## orthorhombic Ti₃O₅ (Cmc2₁, orthorhombic), double counting: following, bands: r2scan, kelvin: 600
r2SCAN+DMFT at 600 K, paramagnetic results
paramagnet's largest lasting local moment along one axis by DMFT: 0.94 μB
largest instantaneous local moment along one axis by DMFT: 1.34 μB